Calculated properties

vdW-DF3-opt1 predicts that MgHf₃N₄ (magnesium hafnium nitride) [Pm3̄m] has a unit cell volume (8 atoms) of 89.21 Å³.

HSE06+D3 gives NdAlGe (neodymium aluminum germanide) [I4₁md] a unit cell volume (Z = 4) of 253.3 Å³.

rVV10 predicts that La₄Pt₄IBr₃ [Cm] has a conventional cell volume of 744.2 Å³ and a number of formula units Z of 2.

r²SCAN predicts that ζ-V₂O₅ has a unit cell volume (42 atoms) of 523.7 Å³ and a volume per atom of 12.47 Å³.

PET-OMat-S (machine-learned potential) predicts that Si2GeSn [P-4m2] has a conventional cell volume of 99.46 Å³ and a number of atoms in the cell of 4.

r2SCAN+rVV10 gives LuHgF₃ (lutetium mercury fluoride) [Pm3̄m] a volume of the conventional unit cell (5 atoms) of 82.35 Å³.

r2SCAN+U gives FeTi2O6 [P-421m] a cell volume of 186.1 Å³ and a number of formula units Z of 2.

r²SCAN gives PdPtS₂ (palladium platinum sulfide) [Pmmm] a cell volume V of 75.12 Å³ and a number of atoms in the cell of 4.

r2SCAN+rVV10 gives PbZnSe₂ (lead zinc selenide) [Pmmn] a volume of the unit cell of 215.8 Å³, a number of atoms in the cell of 8 and a volume per atom of 26.98 Å³.

r²SCAN gives Li₄BaAs₂ (lithium barium arsenide) [R3̄m] a unit cell volume (hexagonal axes, Z = 3) of 434.3 Å³ and a volume per atom of 20.68 Å³.

PBEsol predicts that La2YAlO6 [Amm2] has a unit cell volume of 280.0 Å³ and a number of atoms in the cell of 20.

r2SCAN+rVV10 gives Ta₂VGe₆ (tantalum vanadium germanide) [C222] a unit-cell volume of 279.7 Å³ and a number of atoms in the cell of 18.

BLYP predicts that B2 VRu has a cell volume V of 28.27 Å³, a number of formula units Z of 1 and a volume per atom of 14.13 Å³.

r2SCAN+rVV10 predicts that PdSn₄S₃ (palladium tin sulfide) [Pm] has a cell volume V of 182.7 Å³ and a number of atoms in the cell of 8.

r²SCAN gives rhombohedral Lu₆MoO₁₂ a unit cell volume (hexagonal axes, Z = 3) of 731.6 Å³ and a volume per atom of 12.83 Å³.

r2SCAN+rVV10 predicts that Mg₂In₂Se₅ (magnesium indium selenide) [R3m] has a unit cell volume (hexagonal axes, 108 atoms) of 2876 Å³.

rSCAN gives Cu6SeO5 [Cm] a unit-cell volume (24 atoms) of 292.0 Å³.

PET-OMat-S (machine-learned potential) gives GaAl₂N₃ (gallium aluminum nitride) [P3m1] a volume of the conventional unit cell of 66.09 Å³ and a number of formula units Z of 1.

r²SCAN predicts that LiReIr₄Zn₂ intermetallic [P6̄m2] has a unit cell volume (Z = 1) of 111.3 Å³ and a volume per atom of 13.91 Å³.

HSE06 gives Mo₂Ru intermetallic [I4/mmm] a cell volume (6 atoms) of 89.54 Å³ and a volume per atom of 14.92 Å³.

r²SCAN predicts that Cs₂SrF₄ (cesium strontium fluoride) [Pbam] has a unit cell volume of 334.5 Å³ and a number of formula units Z of 2.

r2SCAN+SOC gives Sc2B3N5 [Imm2] a conventional cell volume of 164.9 Å³ and a number of atoms in the cell of 20.

WC gives Sn₄S₃Se [Pmmm] a cell volume of 198.9 Å³ and a number of formula units Z of 1.

r2SCAN+rVV10 gives La₂BiS₅ (lanthanum bismuth sulfide) [P2₁/m] a volume of the conventional unit cell (Z = 4) of 791.0 Å³.